Computed values

## rhombohedral Pt₃Te₄(0001)/rhombohedral PtCoO₂(01-12)
r2SCAN+rVV10 results
work of separation W_sep: 0.93 J/m2
shortest nearest-neighbour distance across the interface: 2.56 Å
contact potential: -0.31 eV

## Im-3m W(111) on P63/mmc CuS(0001)
r2SCAN+rVV10 results
work of separation W_sep: 4.02 J/m2
shortest nearest-neighbour distance across the interface: 2.27 Å
contact potential: 0.566 eV

## Os(0001) coating on LaInO₃(100) (orthorhombic perovskite structure)
r2SCAN+rVV10 results
remark: this method failed a lab check: a work of adhesion's change between two substrates
work of separation W_sep: 2.10 J/m2
work of adhesion (capped at twice the metal surface energy): 2.10 J/m2
contact angle θ: 115 degrees

## trigonal SiTe₂(0001)/trigonal MgBr₂(0001)
r2SCAN+rVV10 results
remark: this method failed a lab check: work of separation
work of separation W_sep: 0.226 J/m2

## hexagonal Ru(10-10)/monoclinic Sr₂Ru₃O₁₀(100)
r2SCAN+rVV10 results
work of separation W_sep: 2.22 J/m2
shortest nearest-neighbour distance across the interface: 1.80 Å
contact potential: 0.747 eV

## Fm-3m CdO(100) on P63/mmc BN(0001)
r2SCAN+rVV10 results
work of separation W_sep: 0.475 J/m2
shortest nearest-neighbour distance across the interface: 1.56 Å
interface dipole: -0.586 eV

## rhombohedral Sr₃V₂O₈(0001)/tetragonal BaTiO₃(100)
r2SCAN+rVV10 results
work of separation W_sep: 1.20 J/m2
shortest nearest-neighbour distance across the interface: 1.98 Å
interface dipole: -2.58 eV

## Rh(001) on C(0001) (graphite structure)
r2SCAN+rVV10 results
remark: this method failed its lab check
work of separation W_sep: 1.09 J/m2
work of adhesion (capped at twice the metal surface energy): 1.09 J/m2
contact angle θ: 130 degrees
measured: Rh on C (graphite): work of adhesion 3.185 J/m² (2273 K, liquid metal, carbon-free melt, non-equilibrium contact)

## cubic Nb(110)/tetragonal ZrO₂(001), lattice match 3
r2SCAN+rVV10 results
remark: this method failed a lab check: work of separation
work of separation W_sep: 2.58 J/m2

## Ir(001) on InTaO4(010) (wolframite structure)
r2SCAN+rVV10 results
remark: this method failed a lab check: a work of adhesion's change between two substrates
work of separation W_sep: 1.82 J/m2
work of adhesion (capped at twice the metal surface energy): 1.82 J/m2
contact angle θ: 119 degrees

## cubic Na₂O(110)/hexagonal ZnO(11-20), lattice match 3
r2SCAN+rVV10 results
work of separation W_sep: 1.14 J/m2
shortest nearest-neighbour distance across the interface: 1.94 Å
interface dipole: -1.51 eV

## F-43m ScAuSn(110) on P-4m2 Ga2AsP(100) [zincblende (110)]
r2SCAN+rVV10 results
work of separation W_sep: 1.49 J/m2
shortest nearest-neighbour distance across the interface: 2.51 Å
interface dipole: -0.29 eV

## cubic TmAu(100)/hexagonal Hf(10-10), lattice match 3
r2SCAN+rVV10 results
work of separation W_sep: 3.32 J/m2
shortest nearest-neighbour distance across the interface: 2.62 Å
contact potential: 0.546 eV

## Cmcm HfTe5(010) on Pm-3m FeCo(110)
r2SCAN+rVV10 results
work of separation W_sep: 1.50 J/m2
shortest nearest-neighbour distance across the interface: 2.43 Å
contact potential: -0.368 eV

## orthorhombic BeO₂H₂(001)/cubic RuSi(110)
r2SCAN+rVV10 results
work of separation W_sep: 0.551 J/m2
shortest nearest-neighbour distance across the interface: 1.83 Å
interface dipole: -1.43 eV

## cubic VFeSb(110)/cubic Ca₃SnO(110)
r2SCAN+rVV10 results
work of separation W_sep: 1.36 J/m2
shortest nearest-neighbour distance across the interface: 2.51 Å
interface dipole: 2.21 eV

## P6/mmm BaAg5(11-21) on R-3 ZnPdF6(01-12)
r2SCAN+rVV10 results
remark: this method failed a lab check: work of separation
work of separation W_sep: 2.94 J/m2

## R-3 Ba2BiSbO6(10-14) on F-43m HfPdSn(110)
r2SCAN+rVV10 results
work of separation W_sep: 2.75 J/m2
shortest nearest-neighbour distance across the interface: 1.92 Å
interface dipole: -0.94 eV

## Na(110) on SnO2(101) (rutile structure)
r2SCAN+rVV10 results
remark: this method failed its lab check
work of separation W_sep: 2.21 J/m2
work of adhesion (capped at twice the metal surface energy): 0.53 J/m2
contact angle θ: 0 degrees

## 4H SiC(11-20)/monoclinic TaON(100)
r2SCAN+rVV10 results
work of separation W_sep: 3.71 J/m2
shortest nearest-neighbour distance across the interface: 1.65 Å
interface dipole: -0.22 eV

## monoclinic Ba₂ZnO₃(010)/cubic InP(110)
r2SCAN+rVV10 results
work of separation W_sep: 0.572 J/m2
shortest nearest-neighbour distance across the interface: 2.07 Å
interface dipole: -2.21 eV

## Cc Cu2SiSe3(010) on Fd-3m Si(110)
r2SCAN+rVV10 results
work of separation W_sep: 2.15 J/m2
shortest nearest-neighbour distance across the interface: 2.23 Å
interface dipole: -0.00853 eV

## rhombohedral ZnTiO₃(0001)/trigonal ZrS₂(0001)
r2SCAN+rVV10 results
work of separation W_sep: 0.49 J/m2
shortest nearest-neighbour distance across the interface: 2.51 Å
interface dipole: 0.46 eV

## tetragonal In(101)/monoclinic MoO₂(100), lattice match 3
r2SCAN+rVV10 results
work of separation W_sep: 0.960 J/m2
shortest nearest-neighbour distance across the interface: 2.31 Å
contact potential: -0.334 eV

## cubic BaS(100)/orthorhombic Rb₂ZnCl₄(001)
r2SCAN+rVV10 results
work of separation W_sep: 0.313 J/m2
shortest nearest-neighbour distance across the interface: 3.21 Å
interface dipole: 0.628 eV

## tetragonal CuMnAs(001)/cubic Nb₃Te(100)
r2SCAN+rVV10 results
work of separation W_sep: 3.30 J/m2
shortest nearest-neighbour distance across the interface: 2.64 Å
contact potential: 1.01 eV

## Pm-3m SrTl(111) on Fm-3m Cu(111), fit 3
r2SCAN+rVV10 results
work of separation W_sep: 1.97 J/m2
shortest nearest-neighbour distance across the interface: 2.60 Å
contact potential: -1.47 eV

## cubic Ir(110)/tetragonal W₅Si₃(110), lattice match 3
r2SCAN+rVV10 results
work of separation W_sep: 5.84 J/m2
shortest nearest-neighbour distance across the interface: 2.27 Å
contact potential: -0.0441 eV

## cubic ZnS(110)/tetragonal BaSrTi₂O₆(100) [perovskite (110)]
r2SCAN+rVV10 results
work of separation W_sep: 0.983 J/m2
shortest nearest-neighbour distance across the interface: 2.02 Å
interface dipole: 1.83 eV

## hexagonal ZnS(10-10) [4H polytype]/orthorhombic Cu₂HgSiS₄(010)
r2SCAN+rVV10 results
work of separation W_sep: 0.554 J/m2
shortest nearest-neighbour distance across the interface: 2.28 Å
interface dipole: 0.315 eV

## GaSe(0001) [P-6m2]/monoclinic LaVO₄(010), lattice match 2
r2SCAN+rVV10 results
work of separation W_sep: 0.277 J/m2
shortest nearest-neighbour distance across the interface: 3.01 Å
interface dipole: -0.168 eV

## cubic Al(111)/hexagonal Lu(0001)
r2SCAN+rVV10 results
work of separation W_sep: 2.75 J/m2
shortest nearest-neighbour distance across the interface: 2.81 Å
contact potential: 0.489 eV